SrPbF4 (P4/mmm); r²SCAN+rVV10, harmonic; ratio of the frequencies just above and just below the lowest phonon gap in r2SCAN (1 for a gapless spectrum): 1; DFT-r2SCAN zero point energy: 35.3 meV/atom; lattice vibrational entropy (r2SCAN, T = 298 K): 187.2 J/(mol K); CV(298 K) from r2SCAN harmonic phonons: 138.0 J/(mol K)
Li2O2 (P-6m2); r²SCAN, harmonic; ratio of the frequencies just above and just below the lowest phonon gap in r2SCAN (1 for a gapless spectrum): 1.17; DFT-r2SCAN zero point energy: 74.6 meV/atom; lattice vibrational entropy (r2SCAN, T = 298 K): 61.2 J/(mol K) [expt.: Li2O2 (hexagonal, P63/mmc): standard entropy 13.5 cal/(mol K)]
Ti2CF2 MXene; r²SCAN+rVV10, harmonic; ratio of the frequencies just above and just below the lowest phonon gap in r2SCAN (1 for a gapless spectrum): 1.11; DFT-r2SCAN zero point energy: 67.4 meV/atom; lattice vibrational entropy (r2SCAN, T = 298 K): 86.0 J/(mol K)
TaNbSn (Cmcm), element: Sn; r²SCAN, harmonic; ratio of the frequencies just above and just below the lowest phonon gap in r2SCAN (1 for a gapless spectrum): 1; DFT-r2SCAN zero point energy: 28.1 meV/atom; lattice vibrational entropy (r2SCAN, T = 298 K): 104.4 J/(mol K); Sn phonon band center from r2SCAN: 146 1/cm; ⟨F⟩_Sn (r²SCAN): 161 N/m; square root of the one-axis MSD of tin atoms at 0 K calculated with the r²SCAN functional: 0.0331 Å
orthorhombic boron nitride (BN) (#71); r²SCAN+D4, harmonic; ratio of the frequencies just above and just below the lowest phonon gap in r2SCAN (1 for a gapless spectrum): 1; DFT-r2SCAN zero point energy: 153.6 meV/atom; lattice vibrational entropy (r2SCAN, T = 298 K): 9.4 J/(mol K); CV(298 K) from r2SCAN harmonic phonons: 18.4 J/(mol K) [expt.: BN (phase not stated): heat capacity 4.783 cal/(mol K) (298.15 K); BN (α, P63/mmc): standard entropy 3.67 cal/(mol K) (298 K)]
cubic IrPSe (#198); r²SCAN+rVV10, harmonic; ratio of the frequencies just above and just below the lowest phonon gap in r2SCAN (1 for a gapless spectrum): 1.04; DFT-r2SCAN zero point energy: 47.8 meV/atom; lattice vibrational entropy (r2SCAN, T = 298 K): 72.0 J/(mol K)